Computed values

We ran r2SCAN+rVV10 on SrSbAs (Pm, no. 6) and found that its energy above the convex hull is 37 meV per atom, its E<sub>coh</sub> is 3.45 eV atom⁻¹, its N(E<sub>F</sub>) is 0.014 per eV per atom, its unrenormalised electronic heat capacity coefficient is 0.09 mJ/(mol K²), its volumetric mass density is 5.47 g/cm^3 and its formation energy per atom including spin-orbit coupling is -0.849 eV atom⁻¹.